formula & space group & functional & result \\
\hline
tetragonal LaCoGe & P4/nmm & r²SCAN & volume of the unit cell (Z = 2) 126.8 Å³ \\
monoclinic GeSi$_{7}$ & C2/m & GGA-PBEsol & volume of the unit cell 654.1 Å³; number of formula units Z 4 \\
monoclinic Sr$_{2}$Ca$_{2}$N$_{3}$ & C2/m & r²SCAN & volume of the unit cell 290.8 Å³; number of atoms in the cell 14 \\
Li2Al2SiGe3O12 & P1 & MACE-MPA-0 (machine-learned potential) & volume of the unit cell 216.8 Å³; number of formula units Z 1; volume per atom 10.84 Å³ \\
merenskyite (palladium ditelluride) & - & LDA & volume of the unit cell (Z = 1) 70.59 Å³; volume per atom 23.53 Å³ \\
tetragonal Hf$_{2}$TaC$_{3}$ & I4/mmm & GGA-PBEsol & volume of the unit cell (Z = 2) 141.6 Å³; volume per atom 11.80 Å³ \\
Ba2Ti2O5 & P4/mmm & r²SCAN & volume of the unit cell 129.3 Å³; number of formula units Z 1 \\
triclinic CaGeO$_{4}$ & P1 & r²SCAN & volume of the unit cell 1023 Å³; number of formula units Z 12; volume per atom 14.21 Å³ \\
tetragonal LaGeTaO$_{6}$ & P4$_{2}$nm & GGA-PBEsol & volume of the unit cell 226.1 Å³; number of atoms in the cell 18 \\
Ga5AlN3As3 & P3m1 & GGA-PBEsol & volume of the unit cell 197.2 Å³; number of formula units Z 1 \\
orthorhombic Mn$_{6}$FeCo$_{5}$ & Immm & r²SCAN & volume of the unit cell 284.4 Å³; number of formula units Z 2 \\
monoclinic Co$_{2}$Pt$_{2}$Cu$_{3}$ & C2/m & PET-OMat-S (machine-learned potential) & volume of the unit cell 180.2 Å³; number of atoms in the cell 14 \\
NbNF & Pmmn & r2SCAN+rVV10 & volume of the unit cell (6 atoms) 75.60 Å³ \\
cubic TlPbI$_{3}$ (thallium lead iodide) & Pm$\bar{3}$m & PET-OMAD-S (machine-learned potential) & volume of the unit cell (5 atoms) 235.1 Å³ \\
triclinic K$_{8}$MnGa$_{7}$O$_{16}$(OH)$_{4}$ & P1 & r²SCAN & volume of the unit cell (40 atoms) 603.6 Å³; volume per atom 15.09 Å³ \\
rhombohedral Mg$_{3}$V$_{2}$Se$_{8}$ & R$\bar{3}$m & GGA-PBEsol & volume of the unit cell (hexagonal axes, Z = 3) 965.7 Å³; volume per atom 24.76 Å³ \\
orthorhombic CaNiSe$_{2}$ & Cmcm & GGA-PBEsol & volume of the unit cell 349.2 Å³; number of atoms in the cell 16 \\
Zn₂PbSrO₂S₂ & No. 156 & r2SCAN+rVV10 & volume of the unit cell (8 atoms) 152.7 Å³ \\
tetragonal Nd$_{4}$As$_{3}$S & I4/mmm & r2SCAN+rVV10 & volume of the unit cell 420.5 Å³; number of atoms in the cell 16 \\
CuAu-ordered In$_{0.5}$Ga$_{0.5}$P & P$\bar{4}$m2 & GGA-PBEsol & volume of the unit cell (4 atoms) 90.54 Å³ \\
monoclinic BiSbS$_{3}$ & Cm & PET-MAD-S 1.6+D3(BJ) (machine-learned potential) & volume of the unit cell (30 atoms) 750.9 Å³ \\
hexagonal BaCuSi & P$\bar{6}$m2 & r²SCAN & volume of the unit cell (Z = 1) 75.38 Å³ \\
tetragonal Sn$_{2}$Pb$_{2}$SeTe$_{3}$ & I4/mmm & r²SCAN & volume of the unit cell (16 atoms) 519.4 Å³; volume per atom 32.46 Å³ \\
hexagonal TiTe (titanium monotelluride) & P$\bar{6}$m2 & r2SCAN+rVV10 & volume of the unit cell 42.12 Å³; number of formula units Z 1; volume per atom 21.06 Å³ \\
orthorhombic Mg$_{2}$In & Immm & r²SCAN & volume of the unit cell 135.4 Å³; number of formula units Z 2; volume per atom 22.57 Å³ \\
tetragonal Cs$_{2}$Rh$_{2}$Cu$_{4}$P$_{5}$ & I4/mmm & r²SCAN & volume of the unit cell 524.9 Å³; number of formula units Z 2 \\
Rb2Mg2SbBi & P4mm & PET-OMat-S (machine-learned potential) & volume of the unit cell 216.1 Å³; number of atoms in the cell 6; volume per atom 36.02 Å³ \\
orthorhombic tridymite (SiO2) & C2221 & HSE & volume of the unit cell (Z = 8) 373.8 Å³ \\
orthorhombic Sr$_{6}$ZnAl & Cmmm & SevenNet-l3i5 (machine-learned potential) & volume of the unit cell 692.1 Å³; number of atoms in the cell 16 \\
tetragonal In$_{2}$SnS & I$\bar{4}$2d & PET-OMat-S (machine-learned potential) & volume of the unit cell 516.8 Å³; number of atoms in the cell 16; volume per atom 32.30 Å³ \\
tetragonal ordered Hf$_{0.5}$Zr$_{0.5}$C & P4/mmm & vdW-DF-C09 & volume of the unit cell (4 atoms) 50.28 Å³ \\
tetragonal Rb$_{8}$Na$_{2}$LiInAl$_{4}$F$_{24}$ & P4/mmm & r²SCAN & volume of the unit cell (40 atoms) 593.6 Å³ \\